[PET-OMat-S+D3(BJ) (machine-learned potential)] In3Ga3S3TeSe2 (P31m): V/N = 26 Å3/atom
[BEEF-vdW] Tl2NbIO6 (R3m, No. 160): V/N = 17 Å3/atom
[SevenNet-0 (machine-learned potential)] Ti4Fe3Pd (P4/mmm, No. 123): V/N = 14 Å3/atom
[r2SCAN+rVV10] Rb2Ba3Br8 (C2/m): V/N = 46 Å3/atom
[r2SCAN] IrSb (P63/mmc): V/N = 20 Å3/atom
[HSE06+D3] Bi4Sb2S3 (P-3m1, No. 164), +2.25% equibiaxial strain in (0001): V/N = 29 Å3/atom
[r2SCAN] TaRh2Ga (P4/mmm, No. 123): V/N = 15 Å3/atom
[PBEsol] Ru7GeSi6 (P4/mmm, No. 123): V/N = 13 Å3/atom
[PBEsol] Na2ZnSnTe4 (I-4, No. 82): V/N = 35 Å3/atom
[r2SCAN] Rb3(O2)F5 (Cc, No. 9): V/N = 22 Å3/atom
[rMS-RPBEl] FeAl5 (P-62m, No. 189), non-spin-polarized: V/N = 14 Å3/atom
[r2SCAN] Hf11Ru (Immm, No. 71), -1.2% equibiaxial strain in (010): V/N = 21 Å3/atom